AlCu (#59) was studied in DFT-r2SCAN, where its volume of the unit cell (Z = 2) equals 52.82 Å³.

wurtzite InAs (P63mc) was studied in DFT (LDA), where its volume of the unit cell (4 atoms) equals 108.8 Å³.

Within DFT-r2SCAN, CaThNb₂O₈ (#5) is found to have a volume of the unit cell (24 atoms) of 313.0 Å³.

Ge₄RuP₄ (#1) was studied in MACE-MPA-0+D3(BJ) (machine-learned potential), where its volume of the unit cell (9 atoms) equals 161.6 Å³ and its volume per atom equals 17.95 Å³.

Within DFT-r2SCAN, PrThPd₆ (#225) is found to have a volume of the unit cell of 585.9 Å³ and a number of formula units Z of 4.

MoAuGeP₃ (#160) was studied in r2SCAN+rVV10, where its volume of the unit cell (hexagonal axes) equals 336.4 Å³, its number of formula units Z equals 3 and its volume per atom equals 18.69 Å³.

Within DFT-PBEsol, TiMo₂NiSi₄ (#6) is found to have a volume of the unit cell of 108.0 Å³ and a number of formula units Z of 1.

B₄N₂PBi (#8) was studied in DFT-PBEsol, where its volume of the unit cell (Z = 2) equals 211.0 Å³.